First-principles data

r2SCAN+SOC predicts that a substitutional lutetium impurity at the scandium site in Sc3C2 (space group R-3c) (1 of 18 replaced) (remark: doubtful: the cells may differ in a second way, such as a distortion that only some of them made, so their differences needn't come from the stated change) has a mean density of states in a window of roughly ±0.4 eV centred on E_F of 0.591 states/eV per atom. r2SCAN + spin-orbit coupling gives cuprous chromite (space group C2/m) an orbital magnetic moment of chromium with spins along the b axis of -0.023 μ_B. r2SCAN gives Cu2InGe (space group P21/m) a magnitude of C_Q(In) of 84.7 MHz, a maximum indium nuclear quadrupole resonance (NQR) frequency of 13.9 MHz, a V_zz(Ge) of -8.92 ×10²¹ V/m², a (V_xx − V_yy)/V_zz at the Ge site of 0.37, a magnitude of C_Q(Ge) of 42.3 MHz and a maximum germanium nuclear quadrupole resonance (NQR) frequency of 6.97 MHz. r2SCAN gives BaY2F8 (space group C2/m) a hole mass along an axis tilted 2° from [10−1] of 12 m₀, a hole effective mass along b of 12 m₀ and a m* of holes at 26° from the normal to (001) of 24 m₀. PBEsol predicts that CsGaCl3 (space group P-1) (remark: doubtful) has a harmonic average of the effective mass of holes over crystal directions of 1.881 m₀. r2SCAN+rVV10 predicts that CsGaSb2 (space group C2/c) has a magnitude of C_Q(Ga) of 5.52 MHz, a maximum gallium nuclear quadrupole resonance (NQR) frequency of 3.13 MHz, a V_zz(Sb) of 25.5 ×10²¹ V/m², a (V_xx − V_yy)/V_zz at the Sb site of 0.84, a magnitude of C_Q(Sb) of 335 MHz and a maximum antimony nuclear quadrupole resonance (NQR) frequency of 90.8 MHz. HSE06 predicts that SrSnWO6 (space group P312) has a V/N of 14.5 Å³ per atom. r2SCAN predicts that Y2HfO5 (space group P21/c) has a V_zz(Hf) of 36.8 ×10²¹ V/m², a (V_xx − V_yy)/V_zz at the Hf site of 0.74, a magnitude of C_Q(Hf) of 2996 MHz and a maximum hafnium nuclear quadrupole resonance (NQR) frequency of 604 MHz. r2SCAN+U predicts that Ni-diopside (CaNiSi2O6) (for T = 300 K) has a Λ_median of heat-carrying phonons of 27 nm, a median group velocity v_g of the heat carriers of 3.8 km s⁻¹ and a thermal-conductivity-weighted median phonon lifetime of 6.1 ps. r2SCAN+rVV10 gives MnTa2Se5 (space group Cmcm) a magnitude of C_Q(Ta) of 1018 MHz and a maximum tantalum nuclear quadrupole resonance (NQR) frequency of 217 MHz. HSE06 predicts that L11 PtCu (space group R-3m) has a wavenumber of the lowest-lying optical phonon at the Brillouin zone centre (negative if imaginary) of 105.2 cm-1. r2SCAN shifted to the HSE06 gap gives CsTlGeO4 (space group P21/m) a refractive index n for 589 nm light polarised at 31° to the c axis of 1.88, an index of refraction along b at a wavelength of 589 nm of 1.94 and a refractive index n at 12° from [100] (λ = 589 nm) of 2.01. HSE06 predicts that Ga4Sb3P (space group P-43m) has a calculated energy band gap of 0.57 eV. r2SCAN+rVV10 predicts that SrTeS3 (space group Pna21) has an energy separation between the two highest valence bands of 0.34 eV. r2SCAN gives TlNiPuS3 (space group Cmcm) a spin polarization P of the electric current of 100 %. r2SCAN+rVV10 with HSE06 band edges gives cation-ordered rock-salt lithium orthoniobate (100) on cubic zinc aluminate (100) a valence band offset (Li3NbO4 relative to ZnAl2O4) of 0.790 eV and a conduction band offset (Li3NbO4 relative to ZnAl2O4) of 0.234 eV. r2SCAN+U gives Fr2TlCrF6 (space group Fm-3m) a NN Cr–F separation of 1.93 angstrom, a NN Tl–F separation of 2.70 angstrom and a NN Fr–F separation of 3.30 angstrom. HSE06 + spin-orbit coupling gives electrons in the conduction band of Ba2LaSbO6 (space group C2/m) a 600 K Seebeck coefficient when doped to 1e+18 carriers per cubic centimeter of -570 μV K⁻¹, a 600 K Seebeck coefficient when doped to 1e+19 carriers per cubic centimeter of -375 μV K⁻¹, a 600 K Seebeck coefficient when doped to 1e+20 carriers per cubic centimeter of -198 μV K⁻¹ and a 600 K Seebeck coefficient when doped to 1e+21 carriers per cubic centimeter of -78 μV K⁻¹. r2SCAN+rVV10 gives La6PTe3S2 (space group C2/m) a ratio of absorption cross-section to particle volume for a small sphere suspended in water at wavelengths of 400 to 700 nm of 14 μm²/μm³ and a ratio of absorption cross-section to particle volume for a small sphere suspended in water at wavelengths of 700 to 1350 nm of 20 μm²/μm³. r2SCAN+DMFT at 600 K gives Ba2MoTcO6 (space group P4/mmm) (double counting: following, bands: r2scan, kelvin: 600) a magnetic-ion character at the poorer band edge in DMFT, set to 0 if gapless or if a wide band determines the gap of 0.00 %. PBE0 predicts that a silicon antisite on the nitrogen site next to a missing nitrogen atom in beta-silicon nitride (remark: Si_N–v_N(-4) may not be converged; at or just beyond a band edge in HSE06) has a (3−/4−) charge transition level above the VBM of 6.23 eV and a (3−/4−) charge transition level below the CBM of 0.30 eV. PET-OMat-S (machine-learned potential) gives Sn5Si3 (space group P-43m) a wavenumber of the lowest-lying optical phonon at the Brillouin zone centre (negative if imaginary) of 52.78 cm-1. TASK gives a (110)-oriented surface of Ti2RuNiSb2 (space group I-42d) (10.6 Å thin film) a calculated smallest direct gap of 0.339 eV. r2SCAN predicts that Tm3Ru (space group Pnma) has a V_zz(Ru) of 5.35 ×10²¹ V/m², a (V_xx − V_yy)/V_zz at the Ru site of 0.14, a magnitude of C_Q(Ru) of 59.6 MHz and a maximum ruthenium nuclear quadrupole resonance (NQR) frequency of 17.8 MHz. HSE06 gives LiTi2Ir3 (space group P4/mmm) a formation enthalpy of -0.92 eV atom⁻¹. r2SCAN gives Sc2(SeO3)3·3H2O (space group R3c) a maximum longitudinal piezoelectric stress coefficient of 0.71 C m⁻², a piezoelectric coefficient d_33 maximized over crystal orientation of 14.0 pC/N, a max. piezo charge constant d (shear mode) of 14.2 pC/N, a magnitude of the hydrostatic piezoelectric coefficient d_h of 11.6 pC/N, a max. longitudinal piezo voltage constant g of 177 mV m/N and a largest electromechanical coupling k_t² of 11.6 %. r2SCAN+rVV10 predicts that Tl2IrBr2Cl4 (space group C2/m) has a worst-axis resistivity scaling figure of merit ρ_0 × λ of 47.5 ×10⁻¹⁶ Ω m² and a spin polarization P of the electric current of -100 %. r2SCAN+rVV10 predicts that CsTmSiS4 (space group P212121) (for T = 300 K) has a median phonon group velocity (heat-carrying modes, minimum-κ direction) of 1.3 km s⁻¹ and a median τ of heat-carrying phonons along the direction of lowest κ of 14 ps. r2SCAN gives Zr2Nb2Rh (space group I4/mmm) a relative increase in electrical resistivity with temperature at 300 K of 0.36 % per K, an electrical resistivity at 77 K of 5.6 μΩ·cm, a ρ_wire (8 nm, 300 K, best of three axes) of 36 μΩ·cm, a current-weighted electron mean free path at 300 K of 3.1 nm, a Drude momentum relaxation time at 300 K of 6.4 fs and an electronic contribution to the thermal conductivity at 300 K (Wiedemann–Franz law) of 21 W m⁻¹ K⁻¹. PBEsol predicts that CoFe8Ni3 (space group P2/m) (on the lattice of CoFe8Pt3) has a mean density of states in a window of roughly ±0.4 eV centred on E_F of 1.108 states/eV per atom, a spin polarization ratio near the Fermi energy of -58.21 % and a highest spin moment of any atom of 2.755 μ_B. r2SCAN gives KSb(CO3)2 (space group C2/c) an electron effective mass for density of states calculations of 6.9 m₀, a conduction-band effective DOS at 300 K of 4.6e+20 cm⁻³, an E_CB2 − E_CB1 of 0.22 eV, a hole effective mass of 3.5 m₀, a valence band DOS mass of 6.3 m₀ and an effective density of states in the valence band at 300 K of 3.9e+20 cm⁻³. HSE06 predicts that AgScO2 (space group P63/mmc) has a V/N of 13.8 Å³ per atom.